DFT results

We ran r2SCAN+rVV10 on Al0.89Si0.11O0.622N0.622 glass (remark: a learned potential made the glass) and found that its Cahill minimum lattice thermal conductivity at 300 K is 1.5 W/(m·K), its high-temperature minimum thermal conductivity (Cahill model) is 2.2 W/(m·K), its longitudinal sound velocity v_l is 9.08 km s⁻¹ and its shear sound velocity is 5.20 km s⁻¹.

We ran DFT (r2SCAN) on AcRhSnO6 [P-31c] and found that its average QTAIM charge of Rh is 1.85 e, its average QTAIM charge of Ac is 2.42 e, its average QTAIM charge of Sn is 2.54 e and its average QTAIM charge of O is -1.14 e.